Computed values

Ag4Te2SeS5 (Amm2) / r2SCAN+rVV10 / elastic tensor component C11: 68.7 GPa / elastic tensor component C12: 7.6 GPa / elastic tensor component C13: 28.5 GPa / elastic tensor component C22: 39.5 GPa / elastic tensor component C23: 8.8 GPa / elastic tensor component C33: 27.9 GPa
orthorhombic Ca2MnS3 (Pnma, No. 62) / r2SCAN / elastic tensor component C11: 83.1 GPa / elastic tensor component C12: 44.6 GPa / elastic tensor component C13: 42.5 GPa / elastic tensor component C22: 106 GPa / elastic tensor component C23: 28.6 GPa / elastic tensor component C33: 81.4 GPa